DFT results

| crystal | space group | functional | result |
|---|---|---|---|
| cubic barium zirconium oxide | No. 221 | WC | unit cell volume (Z = 1) 73.68 Å³; volume per atom 14.74 Å³ |
| As1 Mn1 Na1 | No. 129 | r2SCAN+rVV10 | unit cell volume (6 atoms) 121.0 Å³ |
| Pt3 Se2 | No. 155 | HSEsol | volume of the unit cell (hexagonal axes) 272.0 Å³; number of formula units Z 3 |
| Cu1 Fe1 Ga2 | No. 225 | DFT-r2SCAN | conventional cell volume (16 atoms) 205.4 Å³ |
| PbTm2S4 | Pnma | DFT-HSE06 | unit-cell volume 667.0 Å³; number of atoms in the cell 28; volume per atom 23.82 Å³ |
| Hf1 Hg1 S2 | No. 166 | vdW-DF-cx | unit cell volume (hexagonal axes) 271.1 Å³; number of formula units Z 3 |
| Cd2 Ge1 Se4 | No. 31 | HSEsol | volume of the conventional unit cell 379.8 Å³; number of atoms in the cell 14 |
| CoPtNi2 | P2/m | EAM (force field) | unit cell volume 46.48 Å³; number of formula units Z 1 |
| Nb2 Zn1 Zr3 | No. 99 | DFT-r2SCAN | volume of the conventional unit cell 119.8 Å³; number of formula units Z 1; volume per atom 19.96 Å³ |
| Ga2 Os4 Ta1 V1 | No. 123 | DFT-PBE | unit cell volume (Z = 1) 116.5 Å³ |
| O9 Pb3 Sn1 Ti2 | No. 8 | BLYP | unit cell volume (Z = 2) 467.9 Å³; volume per atom 15.60 Å³ |
| Ti3Co2NiGeSi2 | Pm | DFT-PBEsol | conventional cell volume (Z = 1) 115.6 Å³; volume per atom 12.84 Å³ |